TiCrIr6 (space group P4/mmm) was studied in r2SCAN meta-GGA, where its cell volume per atom equals 14.0 Å^3/atom.

Within r²SCAN+rVV10, tetragonal MnGa(001) on mullite-type Bi2Al4O9(100) (remark: this method failed a lab check: work of separation) is found to have a work per unit area to separate the interface into two free surfaces of 2.08 J/m^2.

Te3 Th1 (space group P21/m) was studied in r²SCAN+rVV10, where its C11 equals 67.6 GPa, its C12 equals 13.2 GPa, its C13 equals 9.5 GPa, its C22 equals 69.2 GPa, its C23 equals 17.8 GPa and its C33 equals 35.5 GPa.

Within r²SCAN+rVV10, the interface between Os(0001) and N-terminated ε-Fe2N-type Ta2N(0001) is found to have a reversible work per unit area to separate the interface into two free surfaces of 2.95 J/m^2, a work of adhesion (limited to the metal's work of cohesion) of 2.95 J/m^2, a wetting angle of 101 ° and an interfacial distance of 1.35 Å.

A neutral vacant platinum site in Cu1 Mg3 Pt2 Y3 (space group P31m) (periodic cell with 27 atoms) was studied in HSE12, where its near-Fermi-level density of states (DOS, window half-width ≈ 0.4 eV) equals 0.532 states/eV per atom.

Within r²SCAN+rVV10 and r²SCAN, K1 Nd1 S2 (space group R-3m) is found to have a Fröhlich α (electrons) of 2.03, an e⁻ polaron binding energy of 74 meV, an electron polaron mass of 0.85 m₀, a Fröhlich α (holes) of 2.43, a hole polaron stabilization energy of 88 meV and an effective mass of the hole polaron of 1.4 m₀.

La4Ir2Sn3Ge2 (space group C2/m) was studied in r2SCAN meta-GGA, where its C11 equals 103 GPa, its C12 equals 44.1 GPa, its C13 equals 55.6 GPa, its C22 equals 126 GPa, its C23 equals 61.6 GPa and its C33 equals 127 GPa.

Al1 Co3 Mn2 (100) (space group Cmmm) was studied in r2SCAN meta-GGA, where its E_vac − EF equals 4.49 eV.

Within r²SCAN+rVV10 with HSE06 band edges, a vacant tellurium site in Se1 Te2 Zn3 (space group Cc) (4a site (0.39, 0.25, 0.64), most favorable growth conditions for the defect) (remark: further charges may be stable) is found to have a formation energy (EF = Eg/2) of 2.33 eV.

Within r2SCAN meta-GGA, pyrochlore Ca2Sb2O7 (temp. 600 K) is found to have a frequency at which the normalised accumulated lattice thermal conductivity reaches 50% of 82 1/cm and a frequency at which the normalised accumulated lattice thermal conductivity reaches 90% of 254 1/cm.

The (100) surface of CaAlSiN3 (space group P21) (4.9 Å film) was studied in HSE06 hybrid DFT, where its CBM depth below vacuum equals 1.11 eV.

Within r2SCAN meta-GGA, the (116) surface of TaNiB2 (space group I41/amd) is found to have an E_vac − EF of 4.77 eV.

Ir8 Ni3 (space group C2/m) (uniaxial strain ∥ [001]: +1.5%, transverse dimensions constant) was studied in PET-OMat-S (machine-learned potential), where its E_strain equals 4.125 meV per atom and its axial stress under uniaxial loading (tensile positive) equals 6.345 GPa.

Hole carriers in ordered In0.75Ga0.25P (space group P-43m) was studied in r²SCAN with spin–orbit coupling, where its Seebeck coefficient α for a doping density of 1e+18/cm³ at 600 K equals 640 uV/K, its Seebeck coefficient α for a doping density of 1e+19/cm³ at 600 K equals 442 uV/K, its Seebeck coefficient α for a doping density of 1e+20/cm³ at 600 K equals 251 uV/K and its Seebeck coefficient α for a doping density of 1e+21/cm³ at 600 K equals 92 uV/K.

Within DFT (PBEsol), Co1 In2 (space group Fm-3m) is found to have a bulk modulus B0 of 100 GPa.

Within r²SCAN+rVV10, Al1 Bi2 K3 (space group Ibam) is found to have an avg. Bader charge (K) of 0.74 e, an avg. Bader charge (Al) of 1.27 e and an avg. Bader charge (Bi) of -1.75 e.

Bi2 Cd1 Hf6 (space group P-62m) was studied in r²SCAN+rVV10, where its near-Fermi-level density of states (DOS, window half-width ≈ 0.2 eV) equals 0.502 states/eV per atom.

Within PET-OMat-S (machine-learned potential), Pt5Ge (space group Cmmm) is found to have an arithmetic mean of the Voigt and Reuss shear moduli of 29.07 GPa, an E_VRH of 83.36 GPa, a νH of 0.434, a longitudinal wave speed cL in a polycrystal of 3.657 km s⁻¹, a speed of sound (shear waves, polycrystal) of 1.251 km s⁻¹ and a Debye temperature ΘD from the average sound velocity of 169.4 K.

PtZnF4 (space group I-4) was studied in vdW-DF3-opt1, where its lowest zone-center optical phonon frequency (negative if imaginary) equals 57.35 1/cm.

Within r2SCAN meta-GGA, As2 Ba1 Sr2 (01-11) (space group P-3m1) is found to have a NH3 adsorption energy ΔE_ads in the molecular state from r2SCAN of -0.70 eV.

Within r2SCAN meta-GGA, Ag8 Ga2 Sn1 (space group Imm2) is found to have an imaginary part of the interband dielectric function at 3 eV of 8.2 and an imaginary part of the interband dielectric function at 5 eV of 4.0.

Within r2SCAN meta-GGA, Ca1 Cd4 In1 (space group P6/mmm) is found to have a formation energy of -0.21 eV atom⁻¹.

Within PBEsol with spin–orbit coupling, Ga3 Ta1 (space group I4/mmm) is found to have an electron-phonon coupling strength of 0.15, a relative contribution of the three lowest phonon branches to λ of 36 %, a superconducting Tc of 0.00 K, an anisotropic Tc of 0.00 K, a Sommerfeld constant γ including the electron-phonon factor (1 + λ) of 1.7 mJ/(K² mol of formula units) and a sum of the spin-up and spin-down DOS at the Fermi energy of 0.16 per eV per atom.

Within r2SCAN meta-GGA, Lu3SeS2 (space group P-3m1) is found to have a r2SCAN superconducting gap anisotropy on the Fermi surface of 54 %, a r2SCAN superconducting coherence length in the clean limit of 82 nm, a clean-limit London penetration depth (r2SCAN) of 51 nm, an electron–phonon coupling constant times mean square phonon energy in r2SCAN of 174 meV² and an Allen–Dynes logarithmic average frequency of 8.5 meV.